First-principles data

formula & space group & system & method & remark & result \\
\hline
Ba$_7$Ag$_4$Au & Cm & - & DFT-r2SCAN & - & resistivity times mean free path along worst axis 45.4 ×10⁻¹⁶ Ω m² \\
BaSrAg$_2$Te$_2$F$_2$ & P4mm & antisite Sr on the Ba sublattice, in the growth that favours it most & r2SCAN with HSE06 band edges & Its formation energy is below zero at every Fermi level, so either the crystal takes up this defect in bulk, or a competing phase that would limit it isn't listed & formation energy with Fermi level in mid gap -0.17 eV \\
Rb$_3$ReO$_5$ & P2$_1$ & - & DFT-r2SCAN & - & energy of formation -1.9 eV per atom \\
Y$_2$HfNbN$_4$ & P2/m & - & DFT-r2SCAN & - & interband ε2 (3 eV) 3.2; interband ε2 (5 eV) 3.6 \\
TiNi2Pt & Cmcm & - & DFT-r2SCAN & - & colour CIELAB (L*) 84; colour CIELAB (a*) 2; colour CIELAB (b*) -1; colour CIELAB (C*) 2 \\
MgFeGe & P4/nmm & - & DFT-r2SCAN & - & permittivity at 633 nm (ε1) -0.68; permittivity at 633 nm (ε2) 11 \\
Heusler Pd2MnSb & Fm-3m & - & DFT-r2SCAN & - & unscreened plasma energy of free electrons 5.24 eV; lowest plasmon 12.53 eV; sunlight absorbed by an opaque piece 45 %; daylight through a 10 nm film 29 %; mean interband ε2 from 800 to 2500 nm 20 \\
PaBr$_4$F & I4/m & - & DFT-HSE06 & - & calculated band gap 3.2 eV \\